Task: estimate the DFT-r2SCAN result for Ta2V2C3 [C2/m, #12].
Answer: C11 415 GPa, C12 165 GPa, C13 186 GPa, C22 513 GPa, C23 91.5 GPa and C33 430 GPa

Q: What does r2SCAN+U give for Na2CaCoCl6 [R3, #146]?
A: The mh* (ab plane) is 6.4 m_0 and the effective hole mass along the crystallographic c axis is 5.6 m_0.

Q: What does DFT-r2SCAN give for LiY [P-3m1, #164]?
A: The density ρ is 2.76 g/cc, the energy above the convex hull of competing phases is 105 meV/atom, the cohesive energy is 2.74 eV/atom and the DOS at the Fermi level is 0.35 per eV per atom.

Task: estimate the HISS result for YMn3Al9 [C2/m, #12].
Answer: computed band gap Eg 0.0 eV

Task: estimate the optB88-vdW result for a magnesium dopant on a niobium site in C15 NbCr2 (1 out of 8).
Answer: substitution energy 0.6 eV

Q: What does DFT-r2SCAN give for Sr3MgZn3 [Cmcm]?
A: The average volume per atom is 30 Å3/atom.

Q: What does DFT-r2SCAN give for Fe2Zn3 [I4/mmm, #139]?
A: The electric field gradient Vzz at Fe is 4.19 ×10²¹ V/m² and the Fe quadrupolar asymmetry parameter ηQ is 0.00.

Task: estimate the DFT-r2SCAN result for Y2Ni2Ag [P4/mbm, #127].
Answer: average volume per atom 19 Å3/atom